Computed values

We ran DFT (r2SCAN) on cubic Cs6W2O9 (Fm-3m, cubic) and found that its calculated density is 4.75 g/cm^3, its signed distance to the hull of all other phases (positive above) is 48 meV/atom and its atomization energy per atom is 4.84 eV/atom. We ran DFT (r2SCAN) on P in place of N at the interface of Pt(001) on GaN(0001) (0.71×10¹⁴ per cm²) (remark: carriers limit the shift; an idealized interface; this method failed its lab check on Si and Ge) and found that its change in electron barrier height upon doping is -0.49 eV. When Cd2Ga3AlIn2 (C2/m) is calculated with DFT (r2SCAN) (remark: doubtful: the k-mesh, or the interpolation on it, may be too coarse), the lattice parameter a is 6.040 angstrom, the lattice constant b is 17.49 angstrom, the unit cell dimension c is 4.190 angstrom and the cell angle beta (conventional cell) is 130.9 deg. We ran DFT (r2SCAN) on orthorhombic Gd2Co3Si5 (Ibam, orthorhombic) and found that its calculated density is 7.06 g/cm^3. When tetragonal Hf5Cd (P4/mmm, tetragonal) (+2% [100] uniaxial strain) is calculated with SevenNet-l3i5 (machine-learned potential), the lowest Γ-point phonon frequency excluding acoustic modes (imaginary reported as negative) is 39.47 cm^-1. When hole carriers in tetragonal Cd3BeTe4 (I-42m, tetragonal) is calculated with r2SCAN+SOC, the S at carrier concentration 1e+18 cm⁻³ and T = 300 K is 446 μV/K, the S at carrier concentration 1e+19 cm⁻³ and T = 300 K is 263 μV/K, the S at carrier concentration 1e+20 cm⁻³ and T = 300 K is 113 μV/K and the S at carrier concentration 1e+21 cm⁻³ and T = 300 K is 32 μV/K. We ran r2SCAN+U on monoclinic Cu2NiWO5 (P2_1/m, monoclinic) and found that its magnetic moment is 0.00 Bohr magnetons per atom. When rhombohedral Cs2ScV3F12 (R-3m, rhombohedral) is calculated with r2SCAN+SOC, the orbital moment μL of V for spins parallel to the c axis is -0.022 μB and the m_orb(V) for M ∥ a is -0.039 μB. When rhombohedral CaHf2Ni9 (R-3m, rhombohedral) is calculated with DFT (r2SCAN), the V/N is 13.2 Å³ per atom. When orthorhombic CaAg5Ga7 (Imm2, orthorhombic) is calculated with DFT (r2SCAN), the shortest Ga–Ga distance is 2.60 angstrom, the Ag–Ga nearest-neighbor distance is 2.67 angstrom and the Ca–Ga nearest-neighbor distance is 3.20 angstrom. We ran hybrid DFT (HSE06) on monoclinic RuGe2 (C2/m, monoclinic) (remark: doubtful) and found that its computed bandgap is 0.26 eV. When triclinic AgFe2Mo3O12 (P-1, triclinic) is calculated with r2SCAN+U, the energy above the ground-state hull is 19 meV/atom and the calculated density is 4.52 g/cm^3. We ran DFT (PBEsol) on Ga2Al2B2Sb5P (C2) and found that its V/N is 23.4 Å³ per atom. When a hole trapped by its own lattice distortion in beta-Sb2O3 is calculated with DFT (r2SCAN), the polaron self-trapping energy is 0.12 eV, the energy level above the valence band maximum is 0.84 eV and the energy cost of the lattice distortion is 0.72 eV. We ran AMSET without the carriers' screening of phonons (r2SCAN's bands fitted to HSE06's, with spin-orbit coupling) on monoclinic Ag2Al2Te3S (C2, monoclinic) and found that its fraction of electron scattering due to polar phonons in the pure crystal at 600 K is 94 %, its n-type power factor anisotropy at 600 K (AMSET, best-axis peak over worst-axis value at the same doping) is 1.1, its AMSET-calculated best-axis power factor (PF) at 600 K, maximized over electron concentration is 5.9 μW/(cm K²), its electrical conductivity σ calculated with AMSET for 10¹⁹ cm⁻³ electron doping at 600 K is 151 S/cm and its AMSET-calculated mobility at 600 K for an electron concentration of 10¹⁹ cm⁻³ is 94 cm² V⁻¹ s⁻¹. When monoclinic Rb2BeO2 (C2/m, monoclinic) is calculated with DFT (r2SCAN) (remark: elastically unstable), the elastic stiffness C46 is -2.5 GPa. When monoclinic ordered Ta0.5Nb2.5C2 (C2/m, monoclinic) is calculated with DFT (r2SCAN), the computed bandgap is 0.00 eV. When La2YPt2AgIn3 (Amm2) is calculated with DFT (r2SCAN), the real permittivity ε′ at 633 nm is -4.6 and the imaginary part of the dielectric function at 633 nm is 17. When Ga substituting for Pb in CaPb4S5 (I4/m) (1 in 12) is calculated with DFT (PBEsol), the substitution energy E_sub is 0.90 eV. We ran r2SCAN+rVV10 on Tl2Te3 (Cc) and found that its bulk modulus B is 22 GPa. When an Al-for-Mg substitution (Al_Mg) in wurtzite-derived Mg2PN3 (defect formation energy minimized over growth conditions) is calculated with r2SCAN with HSE06 band edges (remark: further charges may be stable), the E_form (EF at midgap) is 0.86 eV. We ran DFT (r2SCAN) on monoclinic Cu3AsSe3S (Cm, monoclinic) (remark: may be too low, without LO-TO splitting) and found that its largest phonon frequency in the Brillouin zone is 303 cm^-1. When MnGeO4 (C2/m) is calculated with DFT (PBEsol), the magnetic moment is 0.50 Bohr magnetons per atom. When monoclinic KBiGeO4 (P2_1/m, monoclinic) is calculated with r2SCAN shifted to the HSE06 gap, the n∞ is 1.84, the electronic dielectric constant is 3.37, the n at 589 nm is 1.88, the long-wavelength refractive-index anisotropy is 0.054, the Δn(589 nm) is 0.062 and the Abbe value is 26. When KLaP4O12 (P21) is calculated with DFT (r2SCAN), the elastic stiffness C44 is 26.0 GPa, the elastic stiffness C55 is 46.2 GPa, the elastic stiffness C66 is 36.8 GPa, the elastic stiffness C15 is -6.1 GPa, the elastic stiffness C25 is -9.2 GPa and the elastic stiffness C35 is -0.8 GPa. When orthorhombic ZrO2 (Pbca, orthorhombic) is calculated with DFT (r2SCAN), the elastic stiffness C44 is 105 GPa, the elastic stiffness C55 is 81.7 GPa and the elastic stiffness C66 is 85.0 GPa. We ran r2SCAN+rVV10 on K2HfSb2O6 (P-3m1) and found that its electron DOS mass mde is 1.2 m_0, its effective density of states in the conduction band at 300 K is 3.4e+19 per cm³, its splitting between the lowest and second-lowest conduction bands is 0.85 eV, its effective mass of a hole (m*h) is 1.4 m_0, its hole density-of-states effective mass is 1.4 m_0 and its Nv at 300 K is 4.1e+19 per cm³. When La2Pd4Ga3Al (P-4m2) is calculated with DFT (r2SCAN), the reflectance dip wavelength is 400 nm and the R at the reflectance dip is 35 %. When trigonal In3Al3P2As4 (P3m1, trigonal) is calculated with B1WC, the computed direct gap Eg,dir is 1.514 eV. When holes in BaY6Si3B6O24F2 (P3m1) is calculated with HSE06+SOC (remark: The holes are so heavy that they may hop rather than move in bands, which the calculation assumes), the maximum power factor divided by relaxation time at 300 K is 8.5 ×10¹⁰ W/(m K² s). When monoclinic FrTi2Br7 (P2_1/m, monoclinic) is calculated with r2SCAN+U+rVV10, the francium electric field gradient (Vzz) is 2.65 ×10²¹ V/m², the electric field gradient asymmetry η at the francium nucleus is 0.68, the titanium electric field gradient (Vzz) is 6.32 ×10²¹ V/m², the electric field gradient asymmetry η at the titanium nucleus is 0.02, the Ti quadrupolar coupling constant CQ (absolute value) is 37.7 MHz and the Ti NQR frequency ν_NQR (highest line) is 8.08 MHz. We ran DFT (r2SCAN) on Ir-193 Mossbauer data on tetragonal SrIrAl6 (P4/mmm, tetragonal) and found that its iridium isomer shift referenced to metallic iridium is 1.02 mm/s.